{"formula": "paramontroseite vanadium dioxide", "case": "biaxial ε∥ = +2.4%, (010) plane", "xc": "SevenNet-0 (machine-learned potential)", "lowest optical phonon at the zone centre (negative if imaginary) [cm⁻¹]": -68.61}
{"formula": "manganese niobate", "sg": "C2/m", "xc": "r2SCAN", "lowest optical phonon at the zone centre (negative if imaginary) [cm⁻¹]": -29.29}
{"formula": "orthorhombic ruthenium diboride", "case": "[001]–[100] shear strain: +0.75%", "xc": "r2SCAN", "lowest optical phonon at the zone centre (negative if imaginary) [cm⁻¹]": 138.8}
{"formula": "TiNi2", "sg": "Cmcm", "case": "+2% strain applied along the [010] axis", "xc": "MEAM (force field)", "remark": "doubtful: it relaxed to a cell whose proportions differ from the given one's by over 8%", "lowest optical phonon at the zone centre (negative if imaginary) [cm⁻¹]": 123.8}
{"formula": "AuAgCl6", "sg": "R-3", "case": "-1.5% biaxial strain in the (0001) plane, other dimensions held", "xc": "PBEsol+D3(BJ)-ATM", "lowest optical phonon at the zone centre (negative if imaginary) [cm⁻¹]": 59.72}
{"formula": "dihafnium sulfide", "sg": "P63/mmc", "case": "+2.4% biaxial strain parallel to (10-10), zero out-of-plane strain", "xc": "r2SCAN", "lowest optical phonon at the zone centre (negative if imaginary) [cm⁻¹]": 70.59}
{"formula": "Cs3RbN6I2", "sg": "P4", "xc": "PBEsol", "lowest optical phonon at the zone centre (negative if imaginary) [cm⁻¹]": 41.89, "mean electronic relative permittivity": 3.061, "long-wavelength refractive index (mean over directions)": 1.750, "birefringence (extraordinary less ordinary index)": -0.124}
{"formula": "Cd2HfO4", "sg": "C2/m", "case": "biaxial ε∥ = +2.25%, (001) plane", "xc": "HSE06", "lowest optical phonon at the zone centre (negative if imaginary) [cm⁻¹]": 59.85}
{"formula": "Ta6O", "sg": "C2/m", "case": "+2.4% biaxial strain parallel to (001), zero out-of-plane strain", "xc": "r2SCAN", "lowest optical phonon at the zone centre (negative if imaginary) [cm⁻¹]": 97.11}
{"formula": "YNbN2", "sg": "P63/mmc", "xc": "PET-OMAD-S (machine-learned potential)", "lowest optical phonon at the zone centre (negative if imaginary) [cm⁻¹]": 118.0}
{"formula": "Pd2Cu2InSn", "sg": "I4mm", "case": "+1.6% biaxial strain parallel to (110), zero out-of-plane strain", "xc": "PBEsol", "lowest optical phonon at the zone centre (negative if imaginary) [cm⁻¹]": 71.60}
{"formula": "Cd3Zn2Se4Te", "sg": "Cm", "case": "4 GPa", "xc": "PBEsol", "lowest optical phonon at the zone centre (negative if imaginary) [cm⁻¹]": 29.20}
{"formula": "BaPd2Sn", "sg": "R-3m", "xc": "r2SCAN", "lowest optical phonon at the zone centre (negative if imaginary) [cm⁻¹]": 54.23}
{"formula": "RbCN", "sg": "Pmmn", "xc": "r2SCAN", "lowest optical phonon at the zone centre (negative if imaginary) [cm⁻¹]": 36.66}
{"formula": "zinc metasilicate", "sg": "R3c", "xc": "PBEsol", "lowest optical phonon at the zone centre (negative if imaginary) [cm⁻¹]": 104.2, "mean electronic relative permittivity": 4.064, "long-wavelength refractive index (mean over directions)": 2.016, "birefringence (extraordinary less ordinary index)": -0.028, "observed": "ZnSiO3 (amorphous): refractive index 1.65 (at 589 nm)"}
{"formula": "MnSiAl", "sg": "P42/mmc", "xc": "HSE06", "remark": "doubtful", "lowest optical phonon at the zone centre (negative if imaginary) [cm⁻¹]": -94.41}